Calculated properties

Calculations on TiW<sub>4</sub>Si<sub>10</sub> (#139) with r²SCAN yield an average Bader volume of Ti of 9.6 Å³, an average Bader volume of W of 15.2 Å³ and an average Bader volume of Si of 13.2 Å³. Calculations on Y6PtO12 (R-3) with r²SCAN yield a density of 5.95 g cm⁻³. Calculations on Fd-3m Ge(110) on F-43m InP(110) with r2SCAN+rVV10 (remark: this method missed its lab check) yield a CBO (Ge relative to InP) of 0.10 eV. As measured, the interface of Ge with InP has a conduction band offset of 0.04 eV (Ge's edge is the higher, (110) face, amorphous Ge on InP(110), photoemission). Calculations on chalcopyrite cadmium tin phosphide with HSE06+D3 yield a mean atomic volume of 24.5 Å³/atom. Calculations on a F-on-Se substitution in BaLaAuSeS<sub>2</sub> (#63) (in the growth limit that most favours this defect) with r2SCAN+rVV10 with HSE06 band edges yield a defect formation energy at mid-gap of 1.92 eV. With GGA-PBE, we obtain for PbB<sub>4</sub>O<sub>7</sub> (lead tetraborate) (#31) a calculated E<sub>gap</sub> of 4.22 eV. Calculations on BaAg4Zn2 (I4/mmm) with r²SCAN yield a 11 component of the elastic stiffness tensor in Voigt notation of 91.7 GPa, a 12 component of the elastic stiffness tensor in Voigt notation of 61.3 GPa, a 13 component of the elastic stiffness tensor in Voigt notation of 39.8 GPa, a 33 component of the elastic stiffness tensor in Voigt notation of 118 GPa, a 44 component of the elastic stiffness tensor in Voigt notation of 18.4 GPa and a 66 component of the elastic stiffness tensor in Voigt notation of 9.7 GPa. Calculations on Cr<sub>3</sub>Fe<sub>3</sub>N<sub>2</sub> (#149) (superlattice, 2/2 stacking) with mBEEF (remark: doubtful: it includes the strain energy of another functional's geometry) yield a formation energy from the elements of 0.05 eV/atom. With r2SCAN + spin-orbit coupling, we obtain for electrons in Pm2O3 (P-3m1) a Seebeck coefficient at 600 K and a carrier concentration of 1e+18 cm⁻³ of -616 μV K⁻¹, a Seebeck coefficient at 600 K and a carrier concentration of 1e+19 cm⁻³ of -418 μV K⁻¹, a Seebeck coefficient at 600 K and a carrier concentration of 1e+20 cm⁻³ of -228 μV K⁻¹ and a Seebeck coefficient at 600 K and a carrier concentration of 1e+21 cm⁻³ of -95 μV K⁻¹. Calculations on In on Ge's site in GeSi7 (P-43m) with HSE yield a transition level ε(0/−) measured from the VBM of 0.05 eV and a transition level ε(0/−) measured down from the CBM of 0.92 eV. Calculations on Mg on Ga's site next to Sn on Ga's site in beta-Ga2O3 (C2/m) with HSE yield a transition level ε(+/0) measured from the VBM of 0.49 eV and a transition level ε(+/0) measured down from the CBM of 3.69 eV. Calculations on KCuFeSe<sub>2</sub> (#119) with HSE yield a calculated E<sub>gap</sub> of 2.18 eV. Calculations on a sheet of SnGeS3 (P21/c) (2 layers) with rVV10 yield an energy of cleavage of 0.44 J/m². With r2SCAN+rVV10, we obtain for C<sub>24</sub>H<sub>40</sub>N<sub>2</sub>Si<sub>2</sub> (#2) a calculated E<sub>gap</sub> of 3.56 eV. With r2SCAN+rVV10, we obtain for Ag2TeSeS2 (Cc) a calculated minimum direct band gap with spin-orbit coupling of 1.03 eV. With r²SCAN, we obtain for a neutral Ti vacancy in MgTi3N4 (Cmmm) (site 4f at 0.25 0.25 0.5, Ti-rich) a defect formation energy of 4.03 eV. Calculations on Ni5FeCo4 (P4/mmm) with SOGGA yield an average DOS within approximately ±0.2 eV of the Fermi level of 1.419 states/eV per atom, a spin polarization near the Fermi level of -78.70 % and a maximum atom-resolved spin moment of 2.698 μ_B. With r²SCAN, we obtain for NaAg<sub>3</sub>Sc<sub>4</sub>S<sub>8</sub> (#5) a mean atomic volume of 19.9 Å³/atom. With r2SCAN+rVV10, we obtain for CoTe<sub>2</sub> (cobalt ditelluride) (#186) a N(E<sub>F</sub>) including spin-orbit coupling of 0.46 per eV per atom. Calculations on TiRu on SiGe(110) with r2SCAN with HSE06 band edges (remark: this method failed its lab check) yield a Schottky barrier to the conduction band of 0.73 eV and a Schottky barrier to the valence band of 0.31 eV. Calculations on GaNbO<sub>4</sub> (gallium niobate) (#30) with r²SCAN (remark: without LO-TO splitting) yield a highest Γ-point phonon frequency of 854 cm⁻¹. With HSE12s, we obtain for rhombohedral lanthanum gallate (biaxial ε<sub>∥</sub> = +1.2%, (0001) plane) a calculated E<sub>gap</sub> of 5.62 eV. Experiment gives unstrained LaGaO3 (orthorhombic perovskite, Pnma) a band gap of 4.4 eV. Calculations on Y<sub>2</sub>SnS<sub>4</sub> (#12) with r2SCAN + spin-orbit coupling yield a SOC-induced valence-band spin splitting of 0.00 meV, a k-linear spin-splitting coefficient of the valence band of 0.00 eV Å, a conduction-band spin splitting of 0.00 meV and a spin-splitting strength α in the conduction band of 0.00 eV Å. Calculations on electrons in B2 IrAl (Pm-3m) with r2SCAN + spin-orbit coupling (remark: The undoped crystal's own electrons and holes change the coefficient by 10 μV/K or more up to 10²¹ per cm³ at 300 K, up to 10²¹ at 600 K and up to 10²¹ at 900 K, and the second set's often at heavier doping and lower temperature too. Those values hang on the overlap, and on giving electrons and holes the same relaxation time. HSE06 gives these bands no gap) yield a Seebeck coefficient at 300 K and a carrier concentration of 1e+18 cm⁻³ of -3 μV K⁻¹, a Seebeck coefficient at 300 K and a carrier concentration of 1e+19 cm⁻³ of -3 μV K⁻¹, a Seebeck coefficient at 300 K and a carrier concentration of 1e+20 cm⁻³ of -3 μV K⁻¹ and a Seebeck coefficient at 300 K and a carrier concentration of 1e+21 cm⁻³ of -4 μV K⁻¹. With r²SCAN, we obtain for CePuH<sub>4</sub> (#123) a mean atomic volume of 13.4 Å³/atom. Calculations on Dy on Na's site in KNa2YSi6O15 (Imma) with DD-RSH-CAM (remark: further charges may be stable; 4f levels left out) yield a transition level ε(2+/+) measured from the VBM of 7.70 eV, a transition level ε(2+/+) measured down from the CBM of 1.89 eV, a transition level ε(+/0) measured from the VBM of 7.96 eV and a transition level ε(+/0) measured down from the CBM of 1.63 eV. With r2SCAN+rVV10, we obtain for RbInBiH (#160) a m*<sub>DOS</sub> (electrons) of 0.052 m_e, an electron effective density of states (Nc) at 300 K of 3e+17 cm^-3, an energy separation between the two lowest conduction bands of 2.74 eV, a hole mass of 0.44 m_e, a hole DOS mass m<sub>dh</sub> of 2.3 m_e and a 300 K effective density of valence-band states N<sub>V</sub> of 8.7e+19 cm^-3. Calculations on holes in ZnTa2O6 (C2/m) with HSE06 + spin-orbit coupling yield a Seebeck coefficient at 300 K and a carrier concentration of 1e+18 cm⁻³ of 685 μV K⁻¹, a Seebeck coefficient at 300 K and a carrier concentration of 1e+19 cm⁻³ of 487 μV K⁻¹, a Seebeck coefficient at 300 K and a carrier concentration of 1e+20 cm⁻³ of 292 μV K⁻¹ and a Seebeck coefficient at 300 K and a carrier concentration of 1e+21 cm⁻³ of 115 μV K⁻¹. Calculations on NiOBr (#59) with r2SCAN+rVV10 yield an average DOS within approximately ±0.2 eV of the Fermi level of 0.334 states/eV per atom, a spin polarization near the Fermi level of 94.44 %, a G<sub>H</sub> of 27.01 GPa, a Hill-averaged Young's modulus of 68.93 GPa, a maximum atom-resolved spin moment of 1.006 μ_B and a Poisson's ratio (Voigt–Reuss–Hill average) of 0.276. With r2SCAN+rVV10, we obtain for Cs<sub>2</sub>NbBr<sub>5</sub>Cl (#107) a Nb–Cl nearest-neighbor distance of 2.38 Å, a Nb–Br nearest-neighbor distance of 2.55 Å and a Cs–Br nearest-neighbor distance of 3.73 Å. Calculations on a neutral Ag-site vacancy in Cs<sub>2</sub>AgAuCl<sub>6</sub> (#139) (μ_Ag at the Ag-rich limit) with r2SCAN+rVV10 yield an E<sub>f</sub> (unrelaxed) of 1.83 eV. Calculations on Sc<sub>3</sub>Te<sub>4</sub> (#12) with r2SCAN+rVV10 yield a mean atomic volume of 28.5 Å³/atom.